crystal & symmetry & case & functional & remark & result \\
\hline
trigonal GeI₂La₂ & P3̄m1 & - & r2SCAN+rVV10 & - & vibrational free energy F_vib at T = 50 K 17 meV per atom; vibrational free energy F_vib at T = 100 K 9 meV per atom; vibrational free energy F_vib at T = 200 K -21 meV per atom; vibrational free energy F_vib at T = 298 K -63 meV per atom; vibrational free energy F_vib at T = 600 K -236 meV per atom; vibrational free energy F_vib at T = 1000 K -526 meV per atom \\
CaCuAuGa2 & I-4m2 & - & DFT-r2SCAN & - & mean net atomic charge of Ca from Bader analysis 1.44 e; mean net atomic charge of Cu from Bader analysis -0.25 e; mean net atomic charge of Au from Bader analysis -1.07 e; mean net atomic charge of Ga from Bader analysis -0.06 e \\
crystalline HfNbN₂/a-HfSiO₄ & - & - & r2SCAN with HSE06 band edges & a learned potential made the glass; doubtful & Schottky barrier Φp 3.499 eV \\
Zr6AlSnC2 & Fm-3m & on the lattice of Ti6AlSnC2 & DFT-HSE06 & - & calculated band gap Eg 0.0 eV \\